Crystal & Space group & Case & Method & Result \\
\hline
Ni$_9$PdAl$_2$ & P4/mmm & - & r2SCAN meta-GGA & energy above the convex hull 64 meV per atom; energy of cohesion 4.68 eV per atom; DOS at E$_F$ 0.74 per eV per atom; bare Sommerfeld coefficient 20.9 mJ/(mol K²); D$_{calc}$ 8.49 g/cc \\
Au$_2$Zn$_2$Bi & I4/mmm & - & r2SCAN meta-GGA & energy above the convex hull 82 meV per atom; energy of cohesion 2.52 eV per atom; DOS at E$_F$ 0.35 per eV per atom; bare Sommerfeld coefficient 4.15 mJ/(mol K²); D$_{calc}$ 12.47 g/cc; formation energy with SOC -0.100 eV per atom \\
Zn$_2$Mn$_3$O$_8$ & C2/m & - & r²SCAN+U & constant-volume heat capacity (Cv, 50 K) 22 J/(mol K); constant-volume heat capacity (Cv, 100 K) 74 J/(mol K); constant-volume heat capacity (Cv, 200 K) 173 J/(mol K); constant-volume heat capacity (Cv, 298 K) 234 J/(mol K); constant-volume heat capacity (Cv, 600 K) 296 J/(mol K); constant-volume heat capacity (Cv, 1000 K) 313 J/(mol K) \\
A15 Nb$_3$Rh & - & - & r2SCAN meta-GGA & lattice vibrational entropy at 50 K 9.2 J/(mol K); lattice vibrational entropy at 100 K 40.4 J/(mol K); lattice vibrational entropy at 200 K 94.4 J/(mol K); lattice vibrational entropy at 298 K 130.8 J/(mol K); lattice vibrational entropy at 600 K 198.4 J/(mol K); lattice vibrational entropy at 1000 K 249.2 J/(mol K) \\
Cr$_{14}$VS$_{20}$ & C2/m & - & r2SCAN meta-GGA & energy above the convex hull 3 meV per atom; energy of cohesion 4.26 eV per atom; DOS at E$_F$ 0.15 per eV per atom; bare Sommerfeld coefficient 12.6 mJ/(mol K²); D$_{calc}$ 4.02 g/cc \\
Cs$_4$Bi$_2$CdCl$_{12}$ & R-3m & - & r²SCAN+rVV10 & constant-volume heat capacity (Cv, 50 K) 270 J/(mol K); constant-volume heat capacity (Cv, 100 K) 378 J/(mol K); constant-volume heat capacity (Cv, 200 K) 443 J/(mol K); constant-volume heat capacity (Cv, 298 K) 458 J/(mol K); constant-volume heat capacity (Cv, 600 K) 469 J/(mol K); constant-volume heat capacity (Cv, 1000 K) 473 J/(mol K) \\
NbS2F2 & P-1 & - & r²SCAN+rVV10 & constant-volume heat capacity (Cv, 50 K) 15.0 J/(mol K); constant-volume heat capacity (Cv, 100 K) 43.5 J/(mol K); constant-volume heat capacity (Cv, 200 K) 85.5 J/(mol K); constant-volume heat capacity (Cv, 298 K) 103.5 J/(mol K); constant-volume heat capacity (Cv, 600 K) 118.5 J/(mol K); constant-volume heat capacity (Cv, 1000 K) 122.5 J/(mol K) \\
BaAg$_2$O$_3$ & Pmmn & - & r2SCAN meta-GGA & energy above the convex hull 74 meV per atom; energy of cohesion 3.81 eV per atom; DOS at E$_F$ 0.25 per eV per atom; bare Sommerfeld coefficient 3.54 mJ/(mol K²); D$_{calc}$ 6.50 g/cc \\
Ca$_4$Co$_3$Ir$_3$Pb$_2$ & R-3m & superlattice, 1/1 stacking & PBEsol+DMFT & electronic specific-heat coefficient γ 87.79 mJ/(mol K²) \\
La$_2$Co$_3$RuAs$_4$ & P-4m2 & - & r2SCAN meta-GGA & energy above the convex hull 116 meV per atom; energy of cohesion 4.74 eV per atom; DOS at E$_F$ 0.52 per eV per atom; bare Sommerfeld coefficient 12.3 mJ/(mol K²); D$_{calc}$ 8.36 g/cc \\
Pt$_9$AuSn$_2$ & P4/mmm & - & r2SCAN meta-GGA & energy above the convex hull 33 meV per atom; energy of cohesion 5.32 eV per atom; DOS at E$_F$ 0.81 per eV per atom; bare Sommerfeld coefficient 22.9 mJ/(mol K²); D$_{calc}$ 18.79 g/cc; formation energy with SOC -0.202 eV per atom \\
Ca3Ga2Ge4 & C2/m & - & r2SCAN meta-GGA & energy above the convex hull 50 meV per atom; energy of cohesion 3.60 eV per atom; DOS at E$_F$ 0.08 per eV per atom; bare Sommerfeld coefficient 1.62 mJ/(mol K²); D$_{calc}$ 4.58 g/cc \\
BaSr5In6 & Cmmm & - & r2SCAN meta-GGA & energy above the convex hull 31 meV per atom; energy of cohesion 2.65 eV per atom; DOS at E$_F$ 0.50 per eV per atom; bare Sommerfeld coefficient 14.2 mJ/(mol K²); D$_{calc}$ 5.11 g/cc \\
perovskite YScO$_3$ & - & - & r²SCAN, harmonic & ratio of upper to lower edge energy of the lowest-energy phonon gap with the r2SCAN meta-GGA (taken as 1 if gapless) 1.05; ZPVE (r²SCAN) 63.1 meV per atom; r2SCAN phonon entropy S$_{ph}$(298 K) 95.5 J/(mol K) \\
Y3Al4 & Cmcm & - & r2SCAN meta-GGA & energy above the convex hull 58 meV per atom; energy of cohesion 4.28 eV per atom; DOS at E$_F$ 0.71 per eV per atom; bare Sommerfeld coefficient 11.69 mJ/(mol K²); D$_{calc}$ 3.78 g/cc \\
YBiTe & I4/mmm & - & r²SCAN+rVV10 & energy above the convex hull 11 meV per atom; energy of cohesion 4.32 eV per atom; DOS at E$_F$ 0.11 per eV per atom; bare Sommerfeld coefficient 0.78 mJ/(mol K²); D$_{calc}$ 7.95 g/cc; formation energy with SOC -1.182 eV per atom \\